Compound	Space group	Theory	Cohesive energy including spin-orbit coupling [eV/atom]
Cu4PtO5	P2/m	r²SCAN	4.21